DFT results

crystal & symmetry & method & remark & cell volume V (Z = 1) [Å³] & volume per atom [Å³] \\
\hline
TiGeSn2S4Se4 & P1, no. 1 & rVV10 & doubtful: it relaxed to a cell whose proportions differ from the given one's by over 8% & 289.2 & 24.10 \\